First-principles data

cubic cesium bismuthide (Fm-3m, no. 225) by DFT-PBEsol → unit cell volume (16 atoms) 776.4 Å³
triclinic AlTeAt (P-1, no. 2) by HSE06+D3(BJ) → cell volume V 206.8 Å³, number of formula units Z 2